Computed values

Sc5S7 (C2/m, #12) by r2SCAN -> conventional cell volume 463.0 Å³, number of atoms in the cell 24
CdGePSb (R3m) by PBEsol -> conventional cell volume (hexagonal axes, 12 atoms) 320.9 Å³
Zr3InN2 (P6_3/mmc, #194) by r2SCAN -> conventional cell volume (12 atoms) 187.3 Å³
scheelite-type strontium molybdate(VI) (I4_1/a, #88) by r2SCAN+U -> conventional cell volume (24 atoms) 350.9 Å³